Calculated properties

At the G0W0@r²SCAN level, rhombohedral Y2BeN2S (space group R-3m) shows a min. E_g^dir (G0W0, r2SCAN start) of 4.44 eV and a r2SCAN-based G0W0 direct–fundamental gap difference of 0.42 eV.